Computed values

Q: What does r2SCAN+rVV10 give for In1 Sb1 Sn1 in R3m?
A: The distance to the convex hull is 132 meV per atom, the energy of cohesion is 2.97 eV per atom, the total density of states (TDOS) at E_F is 0.40 per eV per atom, the unrenormalised electronic heat capacity coefficient is 2.85 mJ/(mol K²), the mass density is 6.76 g cm⁻³ and the E_form (SOC) is 0.001 eV per atom.

Task: estimate the r2SCAN, harmonic, at constant volume result for In1 O6 Y3 in Ia-3.
Answer: harmonic heat capacity at 298 K by r2SCAN 202 J/(mol K)

Task: estimate the r2SCAN+rVV10 result for amorphous Al60La34Ta6 oxide (remark: a learned potential made the glass).
Answer: vibrational entropy S_vib at room temperature 2.21 k_B per atom and ZPVE 76.2 meV per atom

Task: estimate the r2SCAN+rVV10 result for As1 In1 Te1 Zn1 in R3m.
Answer: vibrational entropy at 50 K 26.0 J/(mol K), vibrational entropy at 100 K 64.4 J/(mol K), vibrational entropy at 200 K 121.6 J/(mol K), vibrational entropy at 298 K 158.8 J/(mol K), vibrational entropy at 600 K 226.8 J/(mol K) and vibrational entropy at 1000 K 277.6 J/(mol K)

Task: estimate the r2SCAN, harmonic, at constant volume result for Be1 Co4 Ga2 Ti1 in P4/mmm.
Answer: harmonic heat capacity at 298 K by r2SCAN 176.8 J/(mol K)

Q: What does r2SCAN give for Mn1 Pd1 Rh1 S4 in Imma?
A: The distance to the convex hull is 57 meV per atom, the energy of cohesion is 4.15 eV per atom, the total density of states (TDOS) at E_F is 0.52 per eV per atom, the unrenormalised electronic heat capacity coefficient is 8.68 mJ/(mol K²) and the mass density is 5.34 g cm⁻³.

Q: What does r2SCAN give for Ti3P-type La3Ge?
A: The energy of cohesion is 4.49 eV per atom, the total density of states (TDOS) at E_F is 0.76 per eV per atom, the unrenormalised electronic heat capacity coefficient is 7.16 mJ/(mol K²) and the mass density is 6.28 g cm⁻³.

Task: estimate the r2SCAN result for calcium metaborate dihydrate (CaB2O2(OH)4) in C2/c.
Answer: vibrational entropy at 50 K 8 J/(mol K), vibrational entropy at 100 K 30 J/(mol K), vibrational entropy at 200 K 84 J/(mol K), vibrational entropy at 298 K 139 J/(mol K), vibrational entropy at 600 K 278 J/(mol K) and vibrational entropy at 1000 K 408 J/(mol K)